DFT-r2SCAN run on InZn₁₆Y₂ (space group R3m, #160) finished: energy above hull = 11 meV/atom, cohesive energy = 2.07 eV/atom, states at Fermi level = 0.18 per eV per atom, unenhanced Sommerfeld coefficient = 8.2 mJ/(mol K²), density = 7.36 g/cm³
DFT-r2SCAN run on In₂ZnSr (space group Cmcm, #63) finished: energy above hull = 46 meV/atom, cohesive energy = 2.46 eV/atom, states at Fermi level = 0.38 per eV per atom, unenhanced Sommerfeld coefficient = 3.56 mJ/(mol K²), density = 5.99 g/cm³